Computed values

## Sn3SiO8 in I-42m, No. 121
vdW-DF2 results
unit cell volume: 278.2 Å³
number of formula units Z: 2

## Ga2AsTe in R-3m, No. 166
OFR2 results
cell volume V (hexagonal axes, Z = 3): 254.3 Å³

## Ni5Cu4Be3 in P4/mmm, No. 123
r²SCAN results
conventional cell volume: 118.3 Å³
number of atoms in the cell: 12

## ErCu2Ga2 in I4/mmm, No. 139
r²SCAN results
unit-cell volume (Z = 2): 165.7 Å³

## B1 SiC
DFT-LDA results
conventional cell volume: 64.90 Å³
number of formula units Z: 4
volume per atom: 8.113 Å³

## KNa4CuSb2 in R-3m, No. 166
GGA-PBEsol results
cell volume (hexagonal axes, Z = 3): 665.8 Å³
volume per atom: 27.74 Å³

## PbSnBr4 in R-3m, No. 166
r²SCAN+rVV10 results
volume of the conventional unit cell (hexagonal axes, 18 atoms): 617.9 Å³

## SbTeS in P-1, No. 2
HSE results
remark: doubtful: the cell's symmetry or starting geometry may have kept it from a lower structure
unit cell volume: 180.2 Å³
number of atoms in the cell: 6

## rock-salt RbF in Fm-3m
SCAN results
unit cell volume: 176.7 Å³
number of formula units Z: 4

## Hf2Ti3N5 in C2/m, No. 12
GGA-PBEsol results
unit cell volume: 204.0 Å³
number of formula units Z: 2

## C6H2Cl2O4 in P21/c
rVV10 results
unit-cell volume: 338.9 Å³
number of atoms in the cell: 28

## YGaO in Cmcm, No. 63
r²SCAN+rVV10 results
unit cell volume: 216.5 Å³
number of formula units Z: 4

## CoCu4NiAl6 in P2/m, No. 10
SG4 results
unit cell volume (Z = 1): 148.7 Å³
volume per atom: 12.39 Å³

## HgZnTe2 in R3m, No. 160
SevenNet-l3i5+D3(BJ) (machine-learned potential) results
conventional cell volume (hexagonal axes): 756.4 Å³
number of atoms in the cell: 24

## Fe2BeSi in I4/mmm, No. 139
r²SCAN results
unit cell volume: 79.28 Å³
number of atoms in the cell: 8

## RbCuCaS2 in Cmme, No. 67
GGA-PBEsol results
volume of the conventional unit cell: 560.8 Å³
number of atoms in the cell: 20

## Pb2Si7Ge in Cm
r²SCAN results
conventional cell volume: 472.1 Å³
number of formula units Z: 2
volume per atom: 23.60 Å³

## In8Bi in I4/mmm
r²SCAN results
cell volume V: 492.7 Å³
number of atoms in the cell: 18

## Fe3Ni in R-3m, No. 166
MEAM (force field) results
cell volume (hexagonal axes, 12 atoms): 139.6 Å³
volume per atom: 11.63 Å³

## PbGe3 in I-42d, No. 122
r²SCAN results
volume of the conventional unit cell (Z = 4): 430.9 Å³

## CsRb5C2O6F2 in Pm, No. 6
r²SCAN results
unit cell volume: 306.8 Å³
number of formula units Z: 1

## Cs2NaLiZn2Se4 in C222
LC-ωPBE results
unit cell volume: 530.2 Å³
number of formula units Z: 2

## BaBe2P2 in P-3m1, No. 164
r²SCAN+rVV10 results
cell volume (Z = 1): 93.45 Å³

## PtSe in R-3, No. 148
r²SCAN results
conventional cell volume (hexagonal axes, 36 atoms): 705.2 Å³
volume per atom: 19.59 Å³

## Si8Ge7C in F-43m, No. 216
GFN1-xTB (tight binding) results
unit cell volume: 1363 Å³
number of formula units Z: 4
volume per atom: 21.29 Å³

## BaSr5Te6 in C2/m
r²SCAN+rVV10 results
unit-cell volume: 913.4 Å³
number of atoms in the cell: 24

## hexagonal Gd2O3 in P-3m1, No. 164
GGA-PBE results
unit cell volume: 72.27 Å³
number of formula units Z: 1

## CdHfF6 in R-3
GGA-PBEsol results
cell volume (hexagonal axes, 24 atoms): 441.3 Å³

## Fr2Ag4Cu2Te3S in Cm, No. 8
HSE results
remark: doubtful: it relaxed to a cell whose proportions differ from the given one's by over 8%
unit cell volume: 926.7 Å³
number of formula units Z: 2

## wurtzite InN in P63mc
revPBE results
unit-cell volume (Z = 2): 67.01 Å³

## Na2Pt3Si5 in Ibam, No. 72
r²SCAN results
volume of the unit cell (40 atoms): 671.6 Å³

## GeSi3 in P-4m2, No. 115
GGA-PBE results
volume of the conventional unit cell (4 atoms): 85.10 Å³